Computed values

Within PBEsol, SnSi2 [Cm] is found to have a volume of the unit cell (24 atoms) of 583.7 Å³.

BaY2CuO5 [Immm, no. 71] was studied in PBEsol, where its volume of the unit cell equals 242.2 Å³, its number of formula units Z equals 2 and its volume per atom equals 13.45 Å³.

galena (PbS) [Fm-3m] was studied in PET-MAD-S 1.6 (machine-learned potential), where its volume of the unit cell (Z = 4) equals 214.2 Å³ and its volume per atom equals 26.77 Å³.

CsSnSb [P3m1, no. 156] was studied in optB86b-vdW, where its volume of the unit cell equals 122.6 Å³, its number of atoms in the cell equals 3 and its volume per atom equals 40.87 Å³.

Within vdW-DF-cx, TiNbCo5Pt [Pmm2, no. 25] is found to have a volume of the unit cell (Z = 1) of 96.06 Å³.

ThRh2B2C [I4/mmm] was studied in r2SCAN, where its volume of the unit cell equals 152.6 Å³, its number of formula units Z equals 2 and its volume per atom equals 12.72 Å³.

Within HSE06, Ir4As4Se3S [R3, no. 146] is found to have a volume of the unit cell (hexagonal axes) of 617.2 Å³ and a number of formula units Z of 3.

Within HSE06, Cr3Cu [Cmmm] is found to have a volume of the unit cell (Z = 2) of 90.45 Å³.

ZrTaSi2 [P21/m, no. 11] was studied in WC, where its volume of the unit cell (Z = 2) equals 129.3 Å³.

Na3VO4 [C2, no. 5] was studied in r2SCAN, where its volume of the unit cell equals 225.8 Å³ and its number of formula units Z equals 2.

Ag2Mg7GeTe10 [P2, no. 3] was studied in r2SCAN+rVV10, where its volume of the unit cell (Z = 1) equals 655.0 Å³.

Within r2SCAN+rVV10, RbMgAs [P4/nmm] is found to have a volume of the unit cell (6 atoms) of 168.8 Å³ and a volume per atom of 28.13 Å³.

Si2CGe [Cm, no. 8] was studied in LDA, where its volume of the unit cell equals 350.9 Å³ and its number of formula units Z equals 6.

Within PBE, Na4PdPtAs4 [C2/m, no. 12] is found to have a volume of the unit cell of 466.5 Å³ and a number of formula units Z of 2.

Within PBEsol, WRu2Al [Fm-3m, no. 225] is found to have a volume of the unit cell (16 atoms) of 223.5 Å³ and a volume per atom of 13.97 Å³.

ordered Cd0.5Zn0.5S [P3m1, no. 156] was studied in Stillinger-Weber (force field), where its volume of the unit cell equals 88.62 Å³ and its number of atoms in the cell equals 4.